At the r2SCAN level, B2 MgAg shows a unit cell volume (2 atoms) of 36.13 Å³. At the revPBE level, Ga4SnSe7 (#7) shows a unit cell volume of 711.6 Å³ and a number of atoms in the cell of 24. At the PBEsol level, NbVN2 (P3m1) shows a unit cell volume of 46.43 Å³ and a number of atoms in the cell of 4. At the HSEsol level, antifluorite Rb2S (Fm-3m) shows a unit cell volume of 450.4 Å³, a number of atoms in the cell of 12 and a volume per atom of 37.53 Å³. At the LDA level, Cd3SeSTe (C2221) shows a unit cell volume (Z = 4) of 679.0 Å³ and a volume per atom of 28.29 Å³. According to PBEsol, BaGeF6 (#166) has a unit cell volume (hexagonal axes, Z = 3) of 328.2 Å³. According to PET-OMat-S (machine-learned potential), Cd4S3Se (#6) has a unit cell volume of 216.5 Å³ and a number of formula units Z of 1. According to r2SCAN, KCuS (#63) has a unit cell volume of 257.9 Å³ and a number of formula units Z of 4. At the BEEF-vdW level, ordered Cd0.6Hg0.4Te (#44) shows a unit cell volume of 754.0 Å³ and a number of atoms in the cell of 20. According to PBEsol, Ca4TiRuO8 (Cmmm) has a unit cell volume (28 atoms) of 345.3 Å³. At the HSE06 level, Sc4In2O (#139) shows a unit cell volume (14 atoms) of 286.6 Å³. At the r2SCAN level, zinc-blende HgSe (F-43m) shows a unit cell volume of 237.5 Å³ and a number of formula units Z of 4. At the r2SCAN level, C49 TiSi2 (#63) shows a unit cell volume of 170.6 Å³ and a number of formula units Z of 4. According to r2SCAN, ReOs3 (P63/mmc) has a unit cell volume (Z = 2) of 113.2 Å³ and a volume per atom of 14.15 Å³. According to r2SCAN+rVV10, Sc2TeS2 (#71) has a unit cell volume (10 atoms) of 248.7 Å³. According to MACE-MPA-0 (machine-learned potential), MgZn2O3 (#8) has a unit cell volume (Z = 4) of 295.9 Å³. According to PBEsol, Cr2MoFe (Fm-3m) (remark: not the ground state) has a unit cell volume (Z = 4) of 194.5 Å³. According to HSE06, PdPtTe2 (#12) has a unit cell volume of 172.4 Å³ and a number of atoms in the cell of 8. At the optB86b-vdW level, zinc-blende ZnTe shows a unit cell volume (8 atoms) of 229.9 Å³ and a volume per atom of 28.74 Å³. At the BLYP level, alpha-CuN3 shows a unit cell volume of 1937 Å³ and a number of atoms in the cell of 32. According to SCAN, LuSbO4 (#141) has a unit cell volume of 337.1 Å³, a number of formula units Z of 4 and a volume per atom of 14.05 Å³. At the r2SCAN+rVV10 level, CsAsO3 (#14) shows a unit cell volume of 393.6 Å³ and a number of formula units Z of 4. According to r2SCAN, Y2Rh5SiB2 (#127) has a unit cell volume of 277.6 Å³, a number of atoms in the cell of 20 and a volume per atom of 13.88 Å³. At the r2SCANh level, Li2Ba2AgAsTe2 (#194) shows a unit cell volume (16 atoms) of 476.8 Å³ and a volume per atom of 29.80 Å³. According to PBE+D3(BJ), TeO2 (#26) has a unit cell volume of 184.4 Å³ and a number of atoms in the cell of 12. According to rev-vdW-DF2, LaIBr2 (#36) has a unit cell volume of 554.3 Å³, a number of atoms in the cell of 16 and a volume per atom of 34.64 Å³. According to r2SCAN, Pd4PtSnP (#25) has a unit cell volume (Z = 1) of 109.5 Å³. At the LAK level, NaCl-type KI shows a unit cell volume of 350.2 Å³, a number of atoms in the cell of 8 and a volume per atom of 43.77 Å³. At the PBEsol level, WMoO6 (#103) shows a unit cell volume of 215.6 Å³ and a number of formula units Z of 2. According to LDA, SnO2 (#198) has a unit cell volume (24 atoms) of 459.2 Å³. According to vdW-DF3-opt1, NbWB2 (#38) has a unit cell volume of 86.11 Å³, a number of formula units Z of 2 and a volume per atom of 10.76 Å³. At the r2SCAN level, hcp Ag (P63/mmc) shows a unit cell volume of 34.72 Å³ and a number of atoms in the cell of 2.